Computed values

LiCuV4O12 (space group C2); r2SCAN shifted to the HSE06 gap; refractive index at 589 nm (along c) 2.38; refractive index at 589 nm (perpendicular to the bc plane) 2.58; refractive index at 589 nm (along b) 2.63